phosphorus oxynitride (PON) (space group P3_2)
functional: r2SCAN meta-GGA
electron mass (in the ab plane): 2.1 m_e
electron mass (along c): 1.2 m_e

rubidium gold iodide (Rb3AuI2) (space group I4/mmm)
functional: PET-OMat-S (machine-learned potential)
lowest optical phonon at the zone centre (negative if imaginary): 18.10 cm⁻¹

copper palladium selenide (CuPd4Se8) (space group F-43m)
functional: r2SCAN meta-GGA
interband ε2 (3 eV): 11
interband ε2 (5 eV): 3.6

sanbornite (barium disilicate), arsenic dopant on a silicon site (As_Si)
functional: r²SCAN with HSE06 band edges
zero phonon line (hole capture at charge -1): 3.54 eV
relaxation energy (hole capture at charge -1): 1.57 eV
mean phonon energy (hole capture at charge -1): 54 meV
lower bound on the Huang Rhys factor (hole capture at charge -1): 29.1
classical barrier to nonradiative capture (hole capture at charge -1): 0.62 eV
emission peak if radiative (hole capture at charge -1): 1.97 eV

4H-ZnSe (space group P63mc), started as P63mc (form 2)
functional: GW (G0W0 from r²SCAN)
computed band gap: 2.60 eV
experimental value: ZnSe (F-43m): band gap = 2.58 eV (298 K)

strontium gadolinium platinum oxide (SrGd2PtO5) (space group P4/mbm)
functional: r2SCAN meta-GGA
energy above hull: 34 meV/atom
cohesive energy: 6.17 eV/atom
density: 8.94 g/cm³
formation energy with spin-orbit coupling: -2.865 eV/atom

Fm-3m SrS(100) on P-3m1 CaMg2Sb2(10-11)
functional: r²SCAN+rVV10
work of separation: 0.479 J/m²
shortest distance across: 2.55 Å
interface dipole: -0.862 eV

V2Sn3S6Se4 (space group P3m1)
functional: HSE06+D3(BJ)
largest spin moment on one atom: 1.630 μB

C10H6CuN4O4 (space group P21/c)
functional: r²SCAN+rVV10
electron density of states mass: 16 m_e
effective density of conduction states at 300 K: 1.6e+21 per cm³
distance to the next conduction band of its spin: 0.00 eV
distance to the conduction bottom of the other spin: 0.34 eV
hole mass: 15 m_e
hole density of states mass: 6.8 m_e

hexagonal YH3O3 (space group P6_3/m), (0001)-oriented surface, 5.2 Å thick layer
functional: SCAN
surface electron affinity: 1.29 eV

Pt(111) on B-ended TiB2(0001) (aluminium diboride structure)
functional: r²SCAN+rVV10
remark: this method failed its lab check
work of separation: 4.29 J/m²
contact angle: 0 degrees

intermetallic Ti2NiRu (space group P4/mmm)
functional: r2SCAN meta-GGA
interband ε2 (0.5 eV): 77
interband ε2 (0.75 eV): 53
interband ε2 (1 eV): 29
interband ε2 (1.25 eV): 25
interband ε2 (1.5 eV): 21
interband ε2 (2 eV): 18

intermetallic HfPd4Zn3 (space group Pmma)
functional: r2SCAN meta-GGA
field gradient Vzz (Hf): -8.02 ×10²¹ V/m²
field gradient's asymmetry (Hf): 0.73
quadrupole coupling size (Hf): 654 MHz
highest NQR line (Hf): 132 MHz

intermetallic V2NiRh (space group I4/mmm)
functional: r2SCAN meta-GGA
quadrupole coupling size (Ni): 3.26 MHz
highest NQR line (Ni): 1.63 MHz
field gradient Vzz (Rh): 1.44 ×10²¹ V/m²
field gradient's asymmetry (Rh): 0.00

rubidium platinum sulfide (RbPt2S3) (space group R-3m)
functional: r2SCAN meta-GGA
electrons per atom (filled shells, Rb 4p): 6.0
band centre from the valence band top (filled shells, Rb 4p): -11.01 eV
electrons per atom (filled shells, Pt 5d): 8.6
band centre from the valence band top (filled shells, Pt 5d): -2.66 eV
electrons per atom (filled shells, S 3p): 4.5
band centre from the valence band top (filled shells, S 3p): -3.31 eV

magnesium aluminum sulfide (Mg2Al2S5) (space group P-3m1), temperature: 300 K
functional: r²SCAN+rVV10
cubic forces at classical thermal displacements percent of harmonic: 18
four phonon percent of heat carrying phonons scattering: 6
tunnelling percent of conductivity: 2